Computed values

* K3HoV2O8 [P-3m1]: DFT-r2SCAN avg. Bader charge (K) 0.87 e, avg. Bader charge (Ho) 2.24 e, avg. Bader charge (V) 2.24 e, avg. Bader charge (O) -1.17 e
* ScInAl2N4 [R-3m]: SOGGA Debye temperature from elastic constants 794.9 K
* K2O12PuW3 [R-3m]: DFT-r2SCAN cell volume per atom 16.2 Å³ per atom
* NiSiTa [P21/m]: DFT-r2SCAN C_abs/V of a small sphere in water (400–700 nm) 11 μm²/μm³, C_abs/V of a small sphere in water (700–1350 nm) 4.6 μm²/μm³
* BiCuOSe [P4/nmm], biaxially strained by +1.5% in the (001) plane, cell otherwise fixed: DFT-PBEsol mean nearest-neighbor separation 2.417 Å, shortest bond length from O to its first coordination sphere 2.338 Å, maximum distance from O to its first-shell neighbors 2.338 Å
* Ac2ScMoO6 [P21/c]: r2SCAN+U cell volume per atom 14.0 Å³ per atom
* AsCuGaPd4 [P4/mmm]: DFT-PBEsol lowest zone-center optical phonon frequency (negative if imaginary) 92.72 cm^-1, ρph(300 K) in the ab plane 19.00 micro-ohm cm, 300 K lattice-scattering resistivity along c 13.22 micro-ohm cm, e-ph coupling constant 0.436, mean free path of electrons at 300 K 9.502 nm
* Heusler AlIr2Mn: DFT-r2SCAN cell volume per atom 13.7 Å³ per atom
* CrB-type BV, dilute Bi solute: DFT-r2SCAN (remark: it replaces V) enthalpy of solution at saturation 7.78 eV, volume change of the host lattice 11.1 Å³ per solute atom
* ordered GeSe0.5S0.5 [Pmc21], point defect v(Se): r2SCAN+rVV10 with HSE06 band edges double donor level (2+/+) above Ev 0.38 eV, double donor level (2+/+) below Ec 1.17 eV, donor level (+/0) above Ev 0.38 eV, donor level (+/0) below Ec 1.17 eV
* Au2CaLa [Fm-3m]: DFT-r2SCAN imaginary dielectric function ε2 (interband only) at 0.5 eV 58, imaginary dielectric function ε2 (interband only) at 0.75 eV 37, imaginary dielectric function ε2 (interband only) at 1 eV 16, imaginary dielectric function ε2 (interband only) at 1.25 eV 11, imaginary dielectric function ε2 (interband only) at 1.5 eV 11, imaginary dielectric function ε2 (interband only) at 2 eV 8.1
* KPtRbTe2 [Imm2], (1 0 0) facet, 10.0-Å-thick slab: r2SCAN+rVV10 (remark: doubtful) E_vac − EF 3.49 eV